1. MnS in I-4m2, neutral S interstitial, 32-atom cell: PBE total magnetic moment per cell 0.001 Bohr magnetons, maximum site-projected spin moment 4.087 Bohr magnetons
2. Ba2GaSbO6 in Fm-3m: G0W0@r²SCAN offset of the lowest direct bandgap above the fundamental bandgap in one-shot GW before excitonic corrections 0.00 eV
3. MgZn2-type ScRe2(10-10): PBE E_vac − EF 3.73 eV
4. magnesium metasilicate (MgSiO3) in C2/m, biaxial ε∥ = -1.5%, (100) plane: MACE-MPA-0 (machine-learned potential) wavenumber of the lowest-lying optical phonon at the Brillouin zone centre (negative if imaginary) 131.3 cm^-1
5. Al3BAs4 in P-43m: GW (G0W0@PBEsol) calculated direct gap Eg,dir 1.626 eV
6. ordered In0.75Ga0.25Se in P3m1, uniaxial strain ∥ [1-100]: +1.2%: PBE+D3(BJ) cell volume per atom 28.4 Å³ per atom
7. ZrTaCoB6 in Pmma: r2SCAN mass per unit volume 8.22 g/cm³, cohesive energy Ec 6.84 eV/atom, DOS at the Fermi level 0.19 per eV per atom
8. ordered GaP0.5Sb0.5 in P3m1: r²SCAN+D4 cell volume per atom 24.1 Å³ per atom
9. 2H-tin disulfide, biaxial ε∥ = -2%, (0001) plane: r²SCAN+D3(BJ) directional harmonic mean hole mass ⟨1/mh*⟩⁻¹ 0.556 mₑ, strain energy per atom 10.13 meV per atom, average of the two in-plane principal stresses (tension taken as positive) -3.614 GPa
10. ThTcBN in P4/nmm: r2SCAN mass per unit volume 10.62 g/cm³, cohesive energy Ec 6.80 eV/atom, DOS at the Fermi level 0.453 per eV per atom
11. KW3Se9 in P1: r²SCAN+rVV10 formation enthalpy -0.55 eV/atom
12. lanthanum orthoantimonate (LaSbO4) in C2/c: r2SCAN formation enthalpy -2.54 eV/atom